When CuP2Zr6 (space group P-62m) is calculated with r²SCAN, the Cu-site Vzz is 1.75 ×10²¹ V/m², the quadrupole asymmetry parameter for copper is 0.00, the unsigned quadrupole coupling constant (QCC) of Cu is 9.31 MHz, the highest-frequency Cu NQR line is 4.66 MHz, the P-site Vzz is 0.47 ×10²¹ V/m² and the quadrupole asymmetry parameter for phosphorus is 0.00.